DFT results

ordered Cs<sub>0.5</sub>Na<sub>2.5</sub>Au (space group Immm) was studied in HSE06 hybrid DFT, where its calculated band gap equals 0.00 eV.
Within r2SCAN meta-GGA, Hf<sub>3</sub>Ni<sub>2</sub>Ru (space group P4/mmm) is found to have a partial DOS of Hf 5d states at E<sub>F</sub> per eV and Hf atom of 0.63, a partial DOS of Ni 3d states at E<sub>F</sub> per eV and Ni atom of 0.50 and a partial DOS of Ru 4d states at E<sub>F</sub> per eV and Ru atom of 0.29.
A neutral Nb-site vacancy in C<sub>2</sub>HfNb<sub>2</sub> (space group Immm) (Nb-rich growth conditions) was studied in r2SCAN meta-GGA, where its E<sub>f</sub> equals 4.86 eV.
Within r2SCAN meta-GGA, BiTeTi<sub>3</sub> (space group P2<sub>1</sub>/m) is found to have a total magnetic moment per atom of 0.00 μB per atom.
Al<sub>2</sub>CO (space group Pna2<sub>1</sub>) (evaluated at temperature T = 300 K) was studied in r2SCAN meta-GGA, where its phonon frequency at 50% of cumulative κ<sub>lat</sub> (grain size 100 nm) equals 193 cm-1 and its phonon frequency at 90% of cumulative κ<sub>lat</sub> (grain size 100 nm) equals 352 cm-1.
A Zn substitutional on Ga in hexagonal Ga<sub>2</sub>S<sub>3</sub> was studied in the study of a defect (r2SCAN, against HSE06's band edges, with one trapped carrier's self-interaction removed), where its mid-gap defect formation energy in the most favourable chemical-potential limit equals 0.30 eV.
Within r2SCAN with HSE06 band edges, Ge on Cu's site in wurtzite-stannite Cu2HgGeS4 (space group Pmn21) (remark: further charges may be stable) is found to have a ZPL (e⁻ capture at q = +3) of 0.91 eV, a Franck–Condon shift for electron capture at charge +3 of 0.57 eV, a mean phonon energy ħω for electron capture at q = +3 of 31 meV, a Huang–Rhys factor S (lower bound, electron capture, q = +3) of 18.8 and a classical electron capture barrier ΔE<sub>b</sub> (initial charge +3) of 0.05 eV.
Within r2SCAN+rVV10, EuNb6Cl18 (space group R-3) is found to have a V<sub>zz</sub>(Nb) of -10.4 ×10²¹ V/m², a niobium electric field gradient (EFG) asymmetry parameter of 0.01, a Nb quadrupolar coupling magnitude of 80.3 MHz and a highest-frequency Nb NQR line of 13.4 MHz.
B<sub>2</sub>S<sub>6</sub>Sr<sub>3</sub> (space group C2/m) was studied in r2SCAN meta-GGA, where its electron effective mass along b equals 0.71 m_0, its effective mass m<sub>n</sub>* for electrons 27° away from [101] equals 1.0 m_0 and its effective electron mass m*<sub>e</sub> (∥ [10−1]) equals 2.8 m_0.
LaAl2GaN4 (space group Pmm2) was studied in PET-MAD-S 1.6 (machine-learned potential), where its modulus of rigidity (Hill average) equals 63.82 GPa, its E<sub>VRH</sub> equals 169.0 GPa, its Poisson's ratio (Hill) equals 0.324, its longitudinal wave speed c<sub>L</sub> in a polycrystal equals 6.885 km/s, its shear sound speed (polycrystalline) equals 3.514 km/s and its Θ<sub>D</sub> (elastic) equals 501.1 K.
Within rev-vdW-DF2, a (111) surface slab of CLa<sub>6</sub>Sb<sub>2</sub> (~12 Å thick, indexed on the ordered crystal's axes) is found to have a work function Φ of 3.13 eV.
Within r2SCAN+rVV10, C22H46N6S2 (space group P-1) is found to have an average partial charge on carbon by Bader partitioning of 0.25 e, an average partial charge on hydrogen by Bader partitioning of 0.05 e, an average partial charge on nitrogen by Bader partitioning of -1.23 e and an average partial charge on sulfur by Bader partitioning of -0.16 e.
Within optB86b-vdW, CsIrTe2 (space group P-3m1) is found to have a ΔE<sub>f</sub> of -0.52 eV per atom.
CuNbPd<sub>6</sub> (space group Amm2) was studied in GGA-PBEsol, where its density of states within about 0.4 eV of the Fermi energy equals 0.757 states/eV per atom.
Within DFT-LDA, Ga<sub>2</sub>Mg<sub>3</sub>O<sub>6</sub> (space group R3m) (remark: doubtful: it includes the strain energy of another functional's geometry) is found to have a ΔE<sub>f</sub> of -2.63 eV per atom.
Within r2SCAN+rVV10, K<sub>4</sub>Nb<sub>2</sub>S<sub>11</sub> (space group Pca2<sub>1</sub>) is found to have a mean atoms-in-molecules (AIM) basin volume for K of 21.2 Å3, a mean atoms-in-molecules (AIM) basin volume for Nb of 11.9 Å3 and a mean atoms-in-molecules (AIM) basin volume for S of 29.4 Å3.